DFT results

At the G₀W₀@r²SCAN level, Al2CS in I-42d (start: r²SCAN) shows a minimum direct gap from r²SCAN-based G₀W₀ of 2.97 eV and a minimum direct gap minus fundamental gap from G0W0 on top of r2SCAN of 0.00 eV.

According to G₀W₀@r²SCAN, barium gold tin selenide (BaAu2SnSe4) in C2221 (start: r²SCAN) has a minimum direct gap from r²SCAN-based G₀W₀ of 1.87 eV and a minimum direct gap minus fundamental gap from G0W0 on top of r2SCAN of 0.08 eV.